Calculations on Ag2Ge2Y in I4/mmm with r²SCAN yield a conventional cell volume (10 atoms) of 196.2 Å³.

With r²SCAN, we obtain for RuSb3Ti5 in P6_3/mcm a volume of the conventional unit cell (18 atoms) of 324.0 Å³ and a volume per atom of 18.00 Å³.

With rev-vdW-DF2, we obtain for TaCl2I2 in Immm a unit cell volume (Z = 4) of 597.3 Å³ and a volume per atom of 29.87 Å³.

Calculations on AgAl2LaZn in Imm2 with GGA-PBEsol yield a volume of the unit cell of 201.8 Å³ and a number of formula units Z of 2.